First-principles data

formula, space group, method, result
tetragonal lithium cesium tungstate, I4̄, PBE, volume of the unit cell (14 atoms) 301.8 Å³; volume per atom 21.56 Å³
TaAl, P-6m2, TM, volume of the unit cell 33.76 Å³; number of atoms in the cell 2; volume per atom 16.88 Å³
monoclinic GeSi₂O₆, C2, SevenNet-0 (machine-learned potential), volume of the unit cell (Z = 2) 246.6 Å³; volume per atom 13.70 Å³
monoclinic Rb₄HClBr₂, P2/m, HSE06, volume of the unit cell 301.9 Å³; number of formula units Z 1
trigonal PbSrTeO₆, P312, PET-OMAD-S (machine-learned potential), volume of the unit cell 139.9 Å³; number of atoms in the cell 9
rhombohedral In₃BP₄, R3m, PBEsol, "volume of the unit cell (hexagonal axes, Z = 3) 525.4 Å³"
CsBaN3O6, R3, HSE06, volume of the unit cell (hexagonal axes) 657.2 Å³; number of atoms in the cell 33; volume per atom 19.92 Å³
monoclinic ZnGe₃Nb₂O₉, Cm, r2SCAN, volume of the unit cell (Z = 2) 402.3 Å³
trigonal Ru-Co-Ni-Al compound RuCoNiAl₆, P3m1, PBEsol, volume of the unit cell 138.7 Å³; number of atoms in the cell 9
cubic Ti-Mo compound TiMo₇, Im3̄m, PBEsol, volume of the unit cell (16 atoms) 244.4 Å³
tetragonal CdInF₃ (cadmium indium fluoride), P4/nmm, r2SCAN+rVV10, volume of the unit cell (Z = 2) 151.3 Å³
SrScO3, Pm-3m, BEEF-vdW, volume of the unit cell 71.65 Å³; number of formula units Z 1
Sc4AgNi2Zn, R-3m, PET-OMat-S (machine-learned potential), volume of the unit cell (hexagonal axes) 423.7 Å³; number of atoms in the cell 24
gallium(III) antimonide, -, PBEsol, volume of the unit cell (Z = 4) 228.3 Å³; volume per atom 28.53 Å³
hexagonal Nb₃CN₂, P6̄2m, PBEsol, volume of the unit cell 64.91 Å³; number of formula units Z 1; volume per atom 10.82 Å³
tetragonal TaGeSb, P4/nmm, TM, volume of the unit cell (Z = 2) 111.5 Å³